Formula & Symmetry & Case & expt. & Theory & Remark & Result \\
\hline
Na2Zn(PO4)(OH) & P21/c & - & - & DFT (r2SCAN) & - & heat capacity at constant volume (50 K) 35 J/(mol K); heat capacity at constant volume (100 K) 83 J/(mol K); heat capacity at constant volume (200 K) 138 J/(mol K); heat capacity at constant volume (298 K) 170 J/(mol K); heat capacity at constant volume (600 K) 214 J/(mol K); heat capacity at constant volume (1000 K) 231 J/(mol K) \\
La5MgS8 & I-4 & - & - & DFT (r2SCAN) & - & E above hull 69 meV/atom; cohesive energy (E_coh) 5.53 eV/atom; density of states at the Fermi energy 0.39 per eV per atom; γ_band 12.9 mJ/(mol K²); mass per unit volume 4.90 g/cm3 \\
a-Ta0.52Ga0.26Zn0.22O1.91 & - & - & - & r²SCAN+rVV10 & a learned potential made the glass & phonon entropy Sph (T = 300 K) 2.49 k_B per atom; zero-point vibrational energy 69.5 meV/atom \\
SrMg2Bi2 & P-3m1 & - & - & DFT (r2SCAN) & - & min. optical phonon freq. at Γ (imag. as negative) 56.46 cm-1; directionally averaged linear coefficient of thermal expansion (CTE) at 300 K 14.76 10⁻⁶/K; α⊥c(300 K) 13.53 10⁻⁶/K; linear thermal expansivity along c at 300 K 17.22 10⁻⁶/K; thermodynamic Grüneisen parameter γth at 300 K 1.319; heat capacity at constant pressure (300 K) 121.90 J/(mol K) \\
SnP2N4 & Cmm2 & - & - & DFT (r2SCAN) & - & S_vib at 50 K 6.3 J/(mol K); S_vib at 100 K 24.5 J/(mol K); S_vib at 200 K 62.3 J/(mol K); S_vib at 298 K 98.0 J/(mol K); S_vib at 600 K 186.2 J/(mol K); S_vib at 1000 K 266.0 J/(mol K) \\
LiMnUS4 & Imma & - & - & DFT (r2SCAN) & - & E above hull 26 meV/atom; cohesive energy (E_coh) 4.60 eV/atom; density of states at the Fermi energy 0.12 per eV per atom; γ_band 1.96 mJ/(mol K²); mass per unit volume 4.61 g/cm3; DFT+SOC formation energy -1.454 eV/atom \\
TiS2 & I41/amd & - & TiS2 (P-3m1): Sommerfeld coefficient = 0.81 mJ/(mol K²) (metallic, degenerate sample, low-temperature heat capacity) & PBEsol+DMFT & - & electronic specific heat coefficient Cel/T 0.462 mJ/(mol K²) \\
SrTiTeO6 & P312 & - & - & DFT (r2SCAN) & - & S_vib at 50 K 13.5 J/(mol K); S_vib at 100 K 45.9 J/(mol K); S_vib at 200 K 112.5 J/(mol K); S_vib at 298 K 171.9 J/(mol K); S_vib at 600 K 303.3 J/(mol K); S_vib at 1000 K 412.2 J/(mol K) \\
CaPdGe3 & P2/m & - & - & DFT (r2SCAN) & - & E above hull 54 meV/atom; cohesive energy (E_coh) 4.05 eV/atom; density of states at the Fermi energy 0.27 per eV per atom; γ_band 3.25 mJ/(mol K²); mass per unit volume 6.01 g/cm3 \\
Sr2Mg4InGe3 & P-4m2 & - & - & DFT (r2SCAN) & - & E above hull 57 meV/atom; cohesive energy (E_coh) 2.91 eV/atom; density of states at the Fermi energy 0.23 per eV per atom; γ_band 5.4 mJ/(mol K²); mass per unit volume 4.13 g/cm3 \\
TiPd4Cu & C2/m & - & - & DFT (r2SCAN) & - & E above hull 42 meV/atom; cohesive energy (E_coh) 4.60 eV/atom; density of states at the Fermi energy 0.42 per eV per atom; γ_band 5.94 mJ/(mol K²); mass per unit volume 10.32 g/cm3 \\
Ca2ZnBiAs & P21/m & - & - & r²SCAN+rVV10 & - & S_vib at 50 K 33.0 J/(mol K); S_vib at 100 K 83.5 J/(mol K); S_vib at 200 K 155.5 J/(mol K); S_vib at 298 K 202.5 J/(mol K); S_vib at 600 K 287.5 J/(mol K); S_vib at 1000 K 351.0 J/(mol K) \\
Tl3Ca2USe6 & C2/m & - & - & r²SCAN+rVV10 & - & heat capacity at constant volume (50 K) 151 J/(mol K); heat capacity at constant volume (100 K) 236 J/(mol K); heat capacity at constant volume (200 K) 281 J/(mol K); heat capacity at constant volume (298 K) 290 J/(mol K); heat capacity at constant volume (600 K) 298 J/(mol K); heat capacity at constant volume (1000 K) 299 J/(mol K) \\
CrMoTe4 & P1 & - & - & r²SCAN+rVV10 & - & E above hull 103 meV/atom; cohesive energy (E_coh) 3.54 eV/atom; density of states at the Fermi energy 0.36 per eV per atom; γ_band 5.16 mJ/(mol K²); mass per unit volume 6.98 g/cm3; DFT+SOC formation energy -0.239 eV/atom \\
Mo2C & Pbcn & - & Sommerfeld coefficient = 6.81 mJ/(mol K²) (α-Mo2C, orthorhombic, carbon ordered) & PBEsol+DMFT at 600 K with a fixed double counting & - & DMFT magnetic-ion character of the band-edge states (lesser of the two edge values, 0 if there is no gap or a broad band defines it) 0.00 %; electronic heat capacity coefficient by DMFT 4.2 mJ/(mol K²) \\
BaPtCuSb2 & P4/nmm & - & - & DFT (r2SCAN) & - & E above hull 4 meV/atom; cohesive energy (E_coh) 4.09 eV/atom; density of states at the Fermi energy 0.33 per eV per atom; γ_band 3.90 mJ/(mol K²); mass per unit volume 8.81 g/cm3; DFT+SOC formation energy -0.740 eV/atom \\
Hf2CN4 & P-3m1 & - & - & DFT (r2SCAN) & - & min. optical phonon freq. at Γ (imag. as negative) 117.5 cm-1; directionally averaged linear coefficient of thermal expansion (CTE) at 300 K 6.135 10⁻⁶/K; α⊥c(300 K) 6.446 10⁻⁶/K; linear thermal expansivity along c at 300 K 5.513 10⁻⁶/K; thermodynamic Grüneisen parameter γth at 300 K 1.462; heat capacity at constant pressure (300 K) 119.63 J/(mol K) \\
Hf2C & R-3m & - & - & DFT (PBEsol) & - & min. optical phonon freq. at Γ (imag. as negative) 141.6 cm-1; directionally averaged linear coefficient of thermal expansion (CTE) at 300 K 5.167 10⁻⁶/K; thermodynamic Grüneisen parameter γth at 300 K 1.046; heat capacity at constant pressure (300 K) 62.97 J/(mol K); entropy (298.15 K) 81.42 J/(mol K) \\
Zr4MoN4 & I4/m & -0.75% biaxial strain in the (001) plane & - & PBEsol+DMFT & - & electronic specific heat coefficient Cel/T 5.310 mJ/(mol K²) \\
CeAuPb & P63/mmc & - & - & DFT (r2SCAN) & - & E above hull 109 meV/atom; cohesive energy (E_coh) 4.10 eV/atom; density of states at the Fermi energy 0.33 per eV per atom; γ_band 2.31 mJ/(mol K²); mass per unit volume 11.28 g/cm3; DFT+SOC formation energy -0.695 eV/atom \\
LiGdYbS3 & C2/m & - & - & DFT (r2SCAN) & - & E above hull 41 meV/atom; cohesive energy (E_coh) 4.91 eV/atom; density of states at the Fermi energy 0.39 per eV per atom; γ_band 5.52 mJ/(mol K²); mass per unit volume 5.73 g/cm3; DFT+SOC formation energy -2.157 eV/atom \\
B2 VRu & - & - & - & DFT (r2SCAN) & - & S_vib at 50 K 5.6 J/(mol K); S_vib at 100 K 21.0 J/(mol K); S_vib at 200 K 47.4 J/(mol K); S_vib at 298 K 65.4 J/(mol K); S_vib at 600 K 99.2 J/(mol K); S_vib at 1000 K 124.4 J/(mol K) \\
VB3 & R-3m & - & - & DFT (r2SCAN) & - & E above hull 51 meV/atom; cohesive energy (E_coh) 6.34 eV/atom; density of states at the Fermi energy 0.13 per eV per atom; γ_band 1.20 mJ/(mol K²); mass per unit volume 4.46 g/cm3 \\
PON & I212121 & - & - & DFT (r2SCAN) & - & heat capacity at constant volume (50 K) 3.6 J/(mol K); heat capacity at constant volume (100 K) 11.7 J/(mol K); heat capacity at constant volume (200 K) 28.5 J/(mol K); heat capacity at constant volume (298 K) 40.8 J/(mol K); heat capacity at constant volume (600 K) 60.6 J/(mol K); heat capacity at constant volume (1000 K) 68.7 J/(mol K) \\